Computed values

Lu3O4Br [P4/mmm, #123]
functional: r²SCAN
cell volume V (8 atoms): 129.9 Å³

Ac2NiCoO6 [I4/m, #87]
functional: r2SCAN+U
cell volume V (Z = 2): 244.4 Å³

Cd2HgZn3Se6 [P3m1]
functional: MACE-MPA-0+D3(BJ) (machine-learned potential)
cell volume V (Z = 1): 309.5 Å³

Gd2B3C2 [Cmmm, #65]
functional: GGA-PBEsol
cell volume V: 169.2 Å³
number of formula units Z: 2